{"formula": "Ag₂GeTe₂S", "sg": "Cmc2₁", "case": "Al-on-Ge substitution, defect formation energy minimized over growth conditions", "xc": "r²SCAN+rVV10 with HSE06 band edges", "defect formation energy ΔHD,q (q = 0, EF = EV) [eV]": 0.97, "defect formation energy ΔHD,q (q = -1, EF = EV) [eV]": 1.02}
{"formula": "C10H18N2O8Zn", "sg": "P21/c", "case": "H vacancy, site 4e at 0.16 0.24 0.94, in equilibrium with the phases into which the crystal would decompose", "xc": "r²SCAN+rVV10 with HSE06 band edges", "defect formation energy ΔHD,q (q = +1, EF = EV) [eV]": 1.20, "defect formation energy ΔHD,q (q = 0, EF = EV) [eV]": 1.79, "defect formation energy ΔHD,q (q = -1, EF = EV) [eV]": 4.93}
{"formula": "Bi2GeO5", "sg": "Cmc21", "case": "interstitial O, in the growth that favours it most", "xc": "r²SCAN with HSE06 band edges", "remark": "further charges may be stable", "defect formation energy ΔHD,q (q = +4, EF = EV) [eV]": 1.34, "defect formation energy ΔHD,q (q = +3, EF = EV) [eV]": 1.13, "defect formation energy ΔHD,q (q = +2, EF = EV) [eV]": 0.99, "defect formation energy ΔHD,q (q = +1, EF = EV) [eV]": 1.77, "defect formation energy ΔHD,q (q = 0, EF = EV) [eV]": 2.48, "defect formation energy ΔHD,q (q = -1, EF = EV) [eV]": 4.03}
{"formula": "GeSb₄Se₇", "sg": "P3̄m1", "case": "vacancy on the Se sublattice, defect at 2d (1/3, 2/3, 0.65), optimal synthesis conditions for its formation", "xc": "r²SCAN+rVV10 with HSE06 band edges", "remark": "further charges may be stable", "defect formation energy ΔHD,q (q = +2, EF = EV) [eV]": 0.62, "defect formation energy ΔHD,q (q = 0, EF = EV) [eV]": 1.12}
{"formula": "wurtzite gallium antimonide", "sg": "P6₃mc", "case": "Mg-on-Ga substitution, defect formation energy minimized over growth conditions", "xc": "r²SCAN+rVV10 with HSE06 band edges", "defect formation energy ΔHD,q (q = 0, EF = EV) [eV]": 0.60, "defect formation energy ΔHD,q (q = -1, EF = EV) [eV]": 0.63}
{"formula": "Cs2CdSn3Se8", "sg": "P212121", "case": "Cd vacancy, in the growth that favours it most", "xc": "r²SCAN+rVV10 with HSE06 band edges", "remark": "further charges may be stable", "defect formation energy ΔHD,q (q = +2, EF = EV) [eV]": 0.15, "defect formation energy ΔHD,q (q = +1, EF = EV) [eV]": 0.56, "defect formation energy ΔHD,q (q = 0, EF = EV) [eV]": 1.04, "defect formation energy ΔHD,q (q = -1, EF = EV) [eV]": 2.69, "defect formation energy ΔHD,q (q = -2, EF = EV) [eV]": 4.19}
{"formula": "HgBaSe₂", "sg": "Pmc2₁", "case": "La-on-Ba substitution, Wyckoff site 2a, (x, y, z) = (0, 0.1, 0), atomic chemical potentials minimizing the defect formation energy", "xc": "r²SCAN+rVV10 with HSE06 band edges", "remark": "further charges may be stable", "defect formation energy ΔHD,q (q = +1, EF = EV) [eV]": -1.07, "defect formation energy ΔHD,q (q = 0, EF = EV) [eV]": 0.47}
{"formula": "KRbS", "sg": "Pnma", "case": "K-on-Rb antisite, defect formation energy minimized over growth conditions", "xc": "r²SCAN+rVV10 with HSE06 band edges", "defect formation energy ΔHD,q (q = 0, EF = EV) [eV]": 0.02}
{"formula": "paratellurite (tellurium dioxide)", "case": "Li interstitial, defect formation energy minimized over growth conditions", "xc": "r²SCAN with HSE06 band edges", "remark": "further charges may be stable", "defect formation energy ΔHD,q (q = +1, EF = EV) [eV]": -1.14}
{"formula": "chalcopyrite AgInS2", "sg": "I-42d", "case": "In vacancy, in the growth that favours it most", "xc": "r²SCAN with HSE06 band edges", "remark": "further charges may be stable", "defect formation energy ΔHD,q (q = +3, EF = EV) [eV]": 1.97, "defect formation energy ΔHD,q (q = +2, EF = EV) [eV]": 1.81, "defect formation energy ΔHD,q (q = +1, EF = EV) [eV]": 2.03, "defect formation energy ΔHD,q (q = 0, EF = EV) [eV]": 2.46, "defect formation energy ΔHD,q (q = -1, EF = EV) [eV]": 3.21, "defect formation energy ΔHD,q (q = -2, EF = EV) [eV]": 4.44}
{"formula": "clinosafflorite (cobalt diarsenide)", "case": "Sn-on-As substitution, crystallographic site 4e at (0.35, 0.63, 0.13), synthesis conditions most favoring the defect", "xc": "r²SCAN with HSE06 band edges", "defect formation energy ΔHD,q (q = 0, EF = EV) [eV]": 0.82, "defect formation energy ΔHD,q (q = -1, EF = EV) [eV]": 0.83}
{"formula": "NbAg₃Se₂S₂", "sg": "Cmm2", "case": "Ag-on-Nb antisite, defect formation energy minimized over growth conditions", "xc": "r²SCAN+rVV10 with HSE06 band edges", "remark": "further charges may be stable", "defect formation energy ΔHD,q (q = +1, EF = EV) [eV]": 2.11, "defect formation energy ΔHD,q (q = 0, EF = EV) [eV]": 2.42, "defect formation energy ΔHD,q (q = -1, EF = EV) [eV]": 3.38, "defect formation energy ΔHD,q (q = -2, EF = EV) [eV]": 5.15, "defect formation energy ΔHD,q (q = -3, EF = EV) [eV]": 7.01, "defect formation energy ΔHD,q (q = -4, EF = EV) [eV]": 9.82}
{"formula": "AGGS", "sg": "I4̄", "case": "Ga-on-Ag antisite, defect formation energy minimized over growth conditions", "xc": "r²SCAN with HSE06 band edges", "remark": "further charges may be stable", "defect formation energy ΔHD,q (q = +2, EF = EV) [eV]": -1.45, "defect formation energy ΔHD,q (q = +1, EF = EV) [eV]": 0.25, "defect formation energy ΔHD,q (q = 0, EF = EV) [eV]": 2.05}
{"formula": "PdRb₃H₅", "sg": "P4/mbm", "case": "vacancy on the H sublattice, 2b (0, 0, 0.5), μi set by the competing phases the host would decompose into", "xc": "r²SCAN with HSE06 band edges", "remark": "further charges may be stable", "defect formation energy ΔHD,q (q = +1, EF = EV) [eV]": -1.98, "defect formation energy ΔHD,q (q = 0, EF = EV) [eV]": 0.59, "defect formation energy ΔHD,q (q = -1, EF = EV) [eV]": 4.16}
{"formula": "GaZnBaF₇", "sg": "P2₁/c", "case": "H interstitial, defect formation energy minimized over growth conditions", "xc": "r²SCAN with HSE06 band edges", "defect formation energy ΔHD,q (q = +1, EF = EV) [eV]": -3.17, "defect formation energy ΔHD,q (q = -1, EF = EV) [eV]": 7.92}
{"formula": "Sn₂Ag₃Ge₃P₆", "sg": "I4̄3m", "case": "vacancy on the P sublattice, defect formation energy minimized over growth conditions", "xc": "r²SCAN with HSE06 band edges", "defect formation energy ΔHD,q (q = 0, EF = EV) [eV]": 1.68, "defect formation energy ΔHD,q (q = -1, EF = EV) [eV]": 1.71, "defect formation energy ΔHD,q (q = -2, EF = EV) [eV]": 1.80, "defect formation energy ΔHD,q (q = -3, EF = EV) [eV]": 2.01}
{"formula": "MgZnO2", "sg": "R-3m", "case": "N on O's site, in the growth that favours it most", "xc": "r²SCAN with HSE06 band edges", "defect formation energy ΔHD,q (q = 0, EF = EV) [eV]": 2.97, "defect formation energy ΔHD,q (q = -1, EF = EV) [eV]": 4.86}
{"formula": "SrLaSbTe", "sg": "R3m", "case": "Sb on Te's site, in the growth that favours it most", "xc": "r²SCAN+rVV10 with HSE06 band edges", "defect formation energy ΔHD,q (q = 0, EF = EV) [eV]": 0.40, "defect formation energy ΔHD,q (q = -1, EF = EV) [eV]": 0.42}
{"formula": "Ba5Si2N6", "sg": "P212121", "case": "Co on Si's site, site 4a at 0.19 0.63 0.81, in equilibrium with the phases into which the crystal would decompose", "xc": "r²SCAN with HSE06 band edges", "remark": "further charges may be stable", "defect formation energy ΔHD,q (q = +1, EF = EV) [eV]": -0.12, "defect formation energy ΔHD,q (q = 0, EF = EV) [eV]": 1.10, "defect formation energy ΔHD,q (q = -1, EF = EV) [eV]": 2.65, "defect formation energy ΔHD,q (q = -2, EF = EV) [eV]": 4.84}
{"formula": "wurtzite-stannite CZTS", "case": "vacancy on the Cu sublattice, defect formation energy minimized over growth conditions", "xc": "r²SCAN with HSE06 band edges", "defect formation energy ΔHD,q (q = 0, EF = EV) [eV]": 0.99, "defect formation energy ΔHD,q (q = -1, EF = EV) [eV]": 1.06}
{"formula": "BiScB₂O₆", "sg": "R3̄", "case": "Sn-on-Bi substitution, defect formation energy minimized over growth conditions", "xc": "r²SCAN with HSE06 band edges", "defect formation energy ΔHD,q (q = +1, EF = EV) [eV]": -1.27, "defect formation energy ΔHD,q (q = 0, EF = EV) [eV]": 1.82, "defect formation energy ΔHD,q (q = -1, EF = EV) [eV]": 4.20}
{"formula": "TiMg₆O₈", "sg": "Fm3̄m", "case": "Ti self-interstitial, defect formation energy minimized over growth conditions", "xc": "r²SCAN with HSE06 band edges", "defect formation energy ΔHD,q (q = +4, EF = EV) [eV]": -15.15, "defect formation energy ΔHD,q (q = +3, EF = EV) [eV]": -11.43}
{"formula": "Cd₂HgMgSe₄", "sg": "I4̄2m", "case": "Hg-on-Cd antisite, defect formation energy minimized over growth conditions", "xc": "r²SCAN+rVV10 with HSE06 band edges", "defect formation energy ΔHD,q (q = +2, EF = EV) [eV]": 0.60, "defect formation energy ΔHD,q (q = +1, EF = EV) [eV]": 0.42, "defect formation energy ΔHD,q (q = 0, EF = EV) [eV]": 0.08}
{"formula": "IrPS", "sg": "P2₁3", "case": "O-on-S substitution, defect formation energy minimized over growth conditions", "xc": "r²SCAN with HSE06 band edges", "defect formation energy ΔHD,q (q = 0, EF = EV) [eV]": 0.92, "defect formation energy ΔHD,q (q = -1, EF = EV) [eV]": 3.69}